BLYP run on tetragonal BiOI [P4/nmm] (remark: it relaxed far from the starting structure) finished: cell volume = 256.4 Å³, number of formula units Z = 2
r2SCAN meta-GGA run on Cd₅BeS₅Se [Cm] finished: cell volume = 573.0 Å³, number of atoms in the cell = 24, volume per atom = 23.87 Å³